Computed values

Compound	Symmetry	System	Method	Frequency at which the normalised accumulated lattice thermal conductivity for 100 nm crystallites reaches 50% [cm⁻¹]	Frequency at which the normalised accumulated lattice thermal conductivity for 100 nm crystallites reaches 90% [cm⁻¹]
Ca2Si5N8	Cc	at 600 K	r²SCAN	118	617
U2ZrS5	Pnma, no. 62	at 600 K	r²SCAN	43	108
LaNiSb	F-43m, no. 216	at 300 K	r²SCAN	74	148
Sr2MgP2	Cmc2_1, no. 36	at 600 K	r2SCAN+rVV10	55	197